First-principles data

formula; symmetry; theory; remark; result
chalcopyrite MgSnSb2; -; PBE; -; net moment per formula unit 0.00 μB
BAsO3; Pbcm; r2SCAN+rVV10; -; net magnetic moment 0.00 μB per formula unit
lithium palladium arsenide (Li4Pd2As); R-3m; r2SCAN; -; net magnetic moment per f.u. 0.00 μB
Li-Ni-Sn compound LiNiSn2; P-3m1; r2SCAN; -; total spin moment 0.00 μB/formula unit
Fe6GaSi; P-6m2; PBEsol; another spin order may be lower; magnetic moment 12.15 μB/formula unit
zinc beryllium nitride (ZnBe2N2); R-3m; HSE06; -; total spin moment per formula unit 0.00 μB
Y-Sc-Zn compound Y3ScZn2; P4/mmm; r2SCAN; -; magnetic moment per formula unit 2.30 μB
Magnéli phase tetratitanium heptoxide; -; PBEsol; -; magnetic moment 0.69 μB/formula unit
europium(III) hydroxide; Pmn21; r2SCAN+rVV10; -; total magnetic moment per formula unit 0.00 μB
tetragonal RbCrF3 perovskite; I4/mcm; r2SCAN+rVV10; -; total magnetic moment 0.00 μB per formula unit
Mn-Fe-Pt-Ni compound MnFe3PtNi3; Imm2; HISS; another spin order may be lower; net moment 15.98 μB/formula unit
rhombohedral europium oxyfluoride; -; HSE06; other calculations of this phase find no net moment; magnetic moment 6.0 μB/formula unit
hafnium osmium telluride (Hf6OsTe2); P-62m; rev-vdW-DF2; -; total spin moment 0.00 μB per formula unit
silicon dioxide; P61; PBE; -; net moment 0.00 μB/formula unit
Rb-Ca-Bi compound RbCaBi; Pnma; r2SCAN; -; total spin moment 0.00 μB per formula unit
BaCuB2O5; C2; r2SCAN; -; net magnetic moment 1.00 μB/formula unit
AlSBr; I212121; r2SCAN+rVV10; -; net magnetic moment 0.00 μB per formula unit
MoPd3Pt12; P4/mmm; r2SCAN; -; net magnetic moment 0.88 μB per formula unit
HgBa2CoO4; P4/mmm; PBE; another spin order may be lower; magnetic moment 1.79 μB per formula unit
Cs2Li2As; P-3m1; rev-vdW-DF2; -; total magnetic moment 0.00 μB per formula unit
Mn-Co-Pt compound Mn6Co5Pt; Immm; r2SCAN; -; magnetic moment per formula unit 25.26 μB
NbNi2Cu; I4/mmm; r2SCAN; -; magnetic moment 0.00 μB/formula unit
Na2YSn(PO4)3; Cc; HSE06; -; net magnetic moment per f.u. 0.00 μB
TiAg2; Cmcm; PBEsol+SOC; not the ground state; total magnetic moment per formula unit 0.56 μB
hafnium manganese gallium carbide (HfMnGaC); P-6m2; r2SCAN; another spin order may be lower; net moment 1.70 μB/formula unit
Sc-Co-Ag-Zn compound Sc2Co2AgZn5; P4/mbm; r2SCAN; -; M_tot 0.00 μB per formula unit
FeCoNi2; Pmm2; PBE; another spin order may be lower; net magnetic moment 5.57 μB per formula unit
Ru6Si; Cmcm; r2SCAN; -; net moment per formula unit 0.00 μB
Na2MnSiSe4; P-4; HSE12; -; M_tot 0.00 μB per formula unit
barium manganese antimonide (BaMnSb); P4/nmm; r2SCAN; not the ground state; total magnetic moment 4.09 μB per formula unit
caesium tantalate; R-3; r2SCAN; -; magnetic moment per formula unit 0.00 μB
CuInO(AsO4); P-1; r2SCAN+rVV10; -; net magnetic moment per f.u. 0.00 μB